Compound, Space group, Method, Result
HfSn₂SSe₅, "Cm, monoclinic", rev-vdW-DF2, volume of the unit cell 461.6 Å³; number of formula units Z 2
SnSi₂, "P3m1, trigonal", PBEsol, volume of the unit cell 147.1 Å³; number of formula units Z 2
Nb2SC MAX phase, P63/mmc, PET-MAD-S 1.6 (machine-learned potential), volume of the unit cell 111.8 Å³; number of atoms in the cell 8; volume per atom 13.97 Å³
rhombohedral AgBiSe2, R-3m, r²SCAN+rVV10, "volume of the unit cell (hexagonal axes, 12 atoms) 293.4 Å³"
AgAu₂Zn₃, "Cmmm, orthorhombic", r2SCAN, volume of the unit cell 187.1 Å³; number of atoms in the cell 12; volume per atom 15.59 Å³
AgAuNiIn, P3m1, r2SCAN, volume of the unit cell (Z = 1) 68.10 Å³; volume per atom 17.03 Å³
RaO (radium oxide), "F4̄3m, cubic", GAM, volume of the unit cell (Z = 4) 239.4 Å³
PbZnS₂, "Pmn2₁, orthorhombic", r²SCAN+rVV10, volume of the unit cell 202.0 Å³; number of atoms in the cell 8